AuCrS2 in R-3m | r2SCAN | vibrational Helmholtz free energy at 50 K 42 meV atom⁻¹ | vibrational Helmholtz free energy at 100 K 38 meV atom⁻¹ | vibrational Helmholtz free energy at 200 K 21 meV atom⁻¹ | vibrational Helmholtz free energy at 298 K -5 meV atom⁻¹ | vibrational Helmholtz free energy at 600 K -126 meV atom⁻¹ | vibrational Helmholtz free energy at 1000 K -345 meV atom⁻¹
C15 LaPt2 in Fd-3m, no. 227 | HSE06 | formation enthalpy -1.21 eV per atom